| Crystal | Symmetry | System | Functional | Result |
|---|---|---|---|---|
| Sc3Pt | Pnma | - | DFT-r2SCAN | energy above the hull (EAH) 22 meV per atom; energy of cohesion 5.20 eV per atom; D(EF) 1.11 per eV per atom; band-structure Sommerfeld coefficient γ_band 10.48 mJ/(mol K²); calculated density 6.29 g/cc; formation energy per atom including spin-orbit coupling -0.765 eV per atom |
| cubic TiNbVSn | No. 216 | (110) slab, d_slab = 6.8 Å | PBEsol+DMFT | Sommerfeld coefficient γ 25.396 mJ/(mol K²) |
| tetragonal Co2PtNiAl2 | No. 99 | (110) slab, d_slab = 5.9 Å | PBEsol+DMFT | Sommerfeld coefficient γ 47.892 mJ/(mol K²) |
| tetragonal Sc2RuIr | No. 123 | - | PET-OMAD-S (machine-learned potential) | lowest zone-centre optic mode frequency (negative when imaginary) 127.0 cm⁻¹; average linear thermal expansion coefficient at 300 K 8.964 10⁻⁶/K; CTE perpendicular to c at 300 K 8.973 10⁻⁶/K; linear thermal expansion coefficient parallel to the c axis at 300 K 8.948 10⁻⁶/K; mode-averaged Grüneisen parameter at T = 300 K 1.698; isobaric heat capacity at 300 K 94.16 J/(mol K) |
| orthorhombic La5Rh2Pd2 | No. 64 | - | DFT-r2SCAN | energy above the hull (EAH) 39 meV per atom; energy of cohesion 5.03 eV per atom; D(EF) 0.50 per eV per atom; band-structure Sommerfeld coefficient γ_band 10.62 mJ/(mol K²); calculated density 7.90 g/cc |
| hexagonal Hf3NiZn2Al3 | No. 189 | - | DFT-r2SCAN | energy above the hull (EAH) 0.0 meV per atom; energy of cohesion 4.70 eV per atom; D(EF) 0.31 per eV per atom; band-structure Sommerfeld coefficient γ_band 6.66 mJ/(mol K²); calculated density 9.14 g/cc; formation energy per atom including spin-orbit coupling -0.535 eV per atom |
| tetragonal Rb4Np3S10 | No. 139 | - | r2SCAN+rVV10 | energy above the hull (EAH) 120 meV per atom; energy of cohesion 4.33 eV per atom; D(EF) 0.38 per eV per atom; band-structure Sommerfeld coefficient γ_band 15.3 mJ/(mol K²); calculated density 4.64 g/cc; formation energy per atom including spin-orbit coupling -1.475 eV per atom |
| monoclinic Mg8NiAu2 | No. 12 | - | DFT-r2SCAN | energy above the hull (EAH) 54 meV per atom; energy of cohesion 2.58 eV per atom; D(EF) 0.35 per eV per atom; band-structure Sommerfeld coefficient γ_band 9.1 mJ/(mol K²); calculated density 5.18 g/cc; formation energy per atom including spin-orbit coupling -0.306 eV per atom |